Calculations on orthorhombic Sr2InGaSe5 (space group Cmc2_1) with r2SCAN+rVV10 yield a DOS effective mass m_d* of the conduction band of 0.54 m0, an effective conduction band density of states (300 K) of 9.9e+18 per cm³, an energy difference between the first and second conduction bands of 0.22 eV, a m_h of 1.4 m0, a m*_DOS,h of 1.8 m0 and an effective DOS N_v (T = 300 K) of 5.9e+19 per cm³.

Calculations on C6H2KN3O7 (space group P21/m) with r2SCAN+rVV10 yield a DOS effective mass m_d* of the conduction band of 8.5 m0, an effective conduction band density of states (300 K) of 6.2e+20 per cm³, an energy difference between the first and second conduction bands of 0.00 eV, a m_h of 3.0 m0, a m*_DOS,h of 4.4 m0 and an effective DOS N_v (T = 300 K) of 2.3e+20 per cm³.